At the PBEsol level, InGaSeTe (Fmmm) shows a cell volume V of 856.7 Å³, a number of formula units Z of 8 and a volume per atom of 26.77 Å³.
According to r2SCAN+rVV10, MgGa$_2$Te$_2$Se$_2$ (C2) has a cell volume V of 399.1 Å³ and a number of formula units Z of 2.